Q: What does HSE06 give for Al2Nb3 (space group P4/mbm) (remark: without LO-TO splitting)?
A: The maximum zone-center phonon frequency (no LO-TO splitting) is 481 1/cm.

Q: What does PBEsol+U give for BaNi2V2O8 (barium nickel vanadate) (space group R-3) (remark: without LO-TO splitting)?
A: The maximum zone-center phonon frequency (no LO-TO splitting) is 933 1/cm.

Task: estimate the LDA result for ordered Hg0.25Zn0.75Te (space group R3m) (remark: without LO-TO splitting).
Answer: maximum zone-center phonon frequency (no LO-TO splitting) 200 1/cm

Task: estimate the rVV10 result for C2H6Cl5TaS (space group Cmc21) (remark: without LO-TO splitting).
Answer: maximum zone-center phonon frequency (no LO-TO splitting) 3087 1/cm